We ran PBEsol on Br6 Ca1 La1 Na1 (space group P3) and found that its unit cell volume is 244.8 Å³ and its number of atoms in the cell is 9.
When ErSi2 (space group P6/mmm) is calculated with PBE, the unit cell volume (Z = 1) is 56.25 Å³.
When Cu1 Pd2 Pt1 (space group Cmcm) is calculated with r²SCAN+D3(BJ), the unit cell volume (16 atoms) is 224.2 Å³.
We ran r²SCAN+U on B2 Cu1 Fe1 O6 (space group R-3) and found that its volume of the conventional unit cell (hexagonal axes) is 262.5 Å³ and its number of formula units Z is 3.
When HfZrSi2O8 (space group C2/m) is calculated with PBE, the unit cell volume is 250.8 Å³ and the number of formula units Z is 2.
We ran r²SCAN+D3(BJ)-ATM on BaCaBiSbO6 (space group R3) and found that its conventional cell volume (hexagonal axes) is 445.2 Å³ and its number of formula units Z is 3.
When Li2UMo2O10 (space group P-1) is calculated with r2SCAN, the unit cell volume (Z = 1) is 228.0 Å³.
We ran PET-OMat-S (machine-learned potential) on LaScNi2Ga2 (space group C2/m) and found that its cell volume V (Z = 2) is 222.5 Å³.
When RbZnAuTe2 (space group Cmme) is calculated with r2SCAN, the unit cell volume is 673.2 Å³ and the number of formula units Z is 4.
When Ge4 La3 Pd2 Rh2 (space group Immm) is calculated with r2SCAN, the conventional cell volume is 458.7 Å³ and the number of formula units Z is 2.
When Cu2 I1 Sr2 (space group P-6m2) is calculated with r2SCAN, the cell volume V is 146.0 Å³ and the number of atoms in the cell is 5.
When Si2 Sr1 (space group R-3m) is calculated with PET-OMat-S (machine-learned potential), the unit-cell volume (hexagonal axes) is 438.2 Å³, the number of atoms in the cell is 18 and the volume per atom is 24.34 Å³.
When Be1 F4 Na2 (space group Fddd) is calculated with PBE, the unit cell volume (56 atoms) is 705.6 Å³.
When Ir1 P2 Ti6 (space group P-62m) is calculated with r2SCAN, the conventional cell volume is 138.6 Å³ and the number of atoms in the cell is 9.
When K2GaSb2 (space group Pnma) is calculated with r²SCAN+rVV10, the cell volume (40 atoms) is 1406 Å³.
When Cs1 Rb1 S2 (space group Pmmn) is calculated with r²SCAN+rVV10, the cell volume V is 311.5 Å³ and the number of formula units Z is 2.
When Ba1 O6 Ti3 (space group P4/mmm) is calculated with MACE-MPA-0 (machine-learned potential), the unit-cell volume (10 atoms) is 123.2 Å³.
We ran PBEsol on Al1 Y2 Zn1 (space group Fm-3m) and found that its volume of the conventional unit cell is 358.5 Å³, its number of formula units Z is 4 and its volume per atom is 22.40 Å³.
We ran r²SCAN+rVV10 on F6 Fe1 Mg1 (space group R-3) and found that its conventional cell volume (hexagonal axes) is 276.1 Å³ and its number of atoms in the cell is 24.
We ran vdW-DF-cx on B6 Ba2 H4 O13 (space group P21) and found that its volume of the conventional unit cell is 490.5 Å³, its number of formula units Z is 2 and its volume per atom is 9.810 Å³.
When F11 Mg1 Na1 Zr2 (space group Cm) is calculated with r2SCAN, the volume of the unit cell is 418.8 Å³ and the number of atoms in the cell is 30.
When Mg2 S4 Se1 Zn3 (space group Imm2) is calculated with r²SCAN+rVV10, the unit cell volume is 423.9 Å³ and the number of atoms in the cell is 20.
We ran HSE06 on Ba2 Sr1 Zn1 (space group Cmm2) and found that its conventional cell volume (Z = 2) is 385.9 Å³ and its volume per atom is 48.24 Å³.
We ran GFN1-xTB (tight binding) on Al3 As1 P2 (space group Imm2) and found that its volume of the conventional unit cell (Z = 2) is 257.0 Å³ and its volume per atom is 21.42 Å³.
We ran r2SCAN on TmFe2Si2 (space group I4/mmm) and found that its cell volume (10 atoms) is 151.7 Å³.
We ran PBEsol on N2 Ta1 Ti2 V1 (space group P4mm) and found that its unit cell volume is 69.87 Å³, its number of formula units Z is 1 and its volume per atom is 11.64 Å³.
When C4 Hf4 Nb1 (space group I4/m) is calculated with PBEsol, the conventional cell volume (18 atoms) is 238.2 Å³.
We ran BLYP on pyrite FeS2 and found that its volume of the conventional unit cell is 170.1 Å³, its number of formula units Z is 4 and its volume per atom is 14.17 Å³.
When Pt3 Sb4 U3 (space group I-43d) is calculated with PBE, the unit cell volume is 929.6 Å³ and the number of atoms in the cell is 40.
We ran PBEsol on Mn3FeNi2 (space group P4/mmm) and found that its unit cell volume is 68.54 Å³ and its number of atoms in the cell is 6.
When Hf2NbNiSi4 (space group Pm) is calculated with PBE, the volume of the conventional unit cell is 125.3 Å³, the number of formula units Z is 1 and the volume per atom is 15.66 Å³.
When Cu3 Ti2 (space group P4/nmm) is calculated with r²SCAN+D3(BJ), the unit-cell volume (Z = 2) is 132.3 Å³.